Computed values

Y2PtZn5 in Cmcm | r2SCAN | conventional cell volume: 588.5 Å³ | number of atoms in the cell: 32
EuAg₂Si₂ (europium silver silicide) in I4/mmm | PET-OMat-S (machine-learned potential) | conventional cell volume (10 atoms): 196.9 Å³ | volume per atom: 19.69 Å³
Cu₂TiN₂ (copper titanium nitride) in P3̄m1 | SevenNet-0 (machine-learned potential) | conventional cell volume (Z = 1): 52.05 Å³
CLa₂N₂O₂ in P3̄m1 | r2SCAN | conventional cell volume: 116.4 Å³ | number of formula units Z: 1